Simulation summary

| compound | symmetry | theory | net magnetisation [μB per formula unit] |
|---|---|---|---|
| Na4SrAs2 (sodium strontium arsenide) | No. 166 | r2SCAN+rVV10 | 0.00 |